Crystal & Symmetry & System & Theory & Remark & Electron effective mass m* [m₀] \\
\hline
SnHfS2Se2 & P-3m1, #164 & - & r2SCAN-L & - & 0.45 \\
Ru3Sr2O10 & P-1, #2 & - & DFT (r2SCAN) & - & 4.60 \\
Ga2BeSiN4 & I-42m, #121 & - & MS1 & - & 0.32 \\
AlFeCoSe4 & P4122, #91 & - & DFT (r2SCAN) & - & 2.30 \\
Sr3N2 & C2/m, #12 & +3% uniaxial strain along [100], other dimensions held & DFT (r2SCAN) & - & 0.25 \\
Nb2Ta3Cu15S20 & P-42m, #111 & - & DFT (r2SCAN) & - & 1.90 \\
BeBa2Sb2 & Ibam, #72 & - & r2SCAN+rVV10 & - & 0.43 \\
PuNiRa2O6 & Fm-3m, #225 & - & r2SCAN+U & - & 11.00 \\
Cs3PSeS2 & Cm, #8 & Cm order with 33% unlike pairs & vdW-DF3-opt1 & - & 0.68 \\
La3Cs3Te5S & Cm, #8 & - & DFT (r2SCAN) & doubtful & 0.73 \\
BiSrCsBr6 & P312, #149 & - & TASK & - & 1.86 \\
Er2SrO4 & Pnma, #62 & - & DFT (r2SCAN) & - & 0.74 \\
LiBSnO4 & I-4, #82 & - & DFT (r2SCAN) & - & 0.55 \\
VZnLa2O6 & P21/c, #14 & - & r2SCAN+U & - & 12.00 \\
C14H11ClF3N & P-1, #2 & - & r2SCAN+rVV10 & - & 5.50 \\
BeRb2O2 & I4/mmm, #139 & - & HSEsol & - & 0.44 \\
Ca2Ti2SnO8 & C2/m & - & DFT (r2SCAN) & - & 2.80 \\
AlAg2AsS4 & P1, #1 & - & DFT (r2SCAN) & - & 1.10 \\
Zn2SiO4 & I-42m & - & DFT (r2SCAN) & - & 0.37 \\
Nb2LiNaS4 & P-3m1, #164 & - & DFT (r2SCAN) & - & 0.61 \\
MnCa3Cl8 & R-3m, #166 & - & r2SCAN+U+rVV10 & - & 1.00 \\
KRb2OBr & P4/mmm, #123 & - & r2SCAN+rVV10 & - & 0.38 \\
GeTaF7 & P21/m & - & r2SCAN+rVV10 & - & 7.20 \\
Li2SiO3 & Cmc21, #36 & - & DFT (r2SCAN) & - & 0.57 \\
C6H16Cu2N2O12 & P-1, #2 & - & r2SCAN+rVV10 & - & 33.00 \\
Mn2TlCl5 & Cmcm, #63 & - & r2SCAN+U+rVV10 & - & 4.40 \\
Mg7Se3Te4 & R3m & - & hybrid DFT (HSE06) & - & 0.22 \\
S & Cmcm, #63 & at 6 GPa & rev-vdW-DF2 & - & 0.43 \\
AmCs2Te3O12 & R-3m, #166 & - & DFT (r2SCAN) & - & 5.70 \\
C9H15F3O3 & P63, #173 & - & r2SCAN+rVV10 & - & 1.20 \\
RhCdAgCl6 & P-31c, #163 & - & DFT (r2SCAN) & - & 2.40 \\
CaPS3 & R-3 & - & r2SCAN+D3(BJ) & - & 0.91 \\